formula	space group	functional	shear modulus [GPa]	elastic modulus [GPa]	Poisson ratio (ν)	mass density [g/cm3]	bulk modulus [GPa]	elastic anisotropy index Aᵁ
Ni3InAl2	P4/mmm	r2SCAN	71.7	187	0.30	7.42	159	0.90
Y$_5$PS$_4$	I4/m, tetragonal	r2SCAN	54.3	137	0.26	4.67	96.7	1.4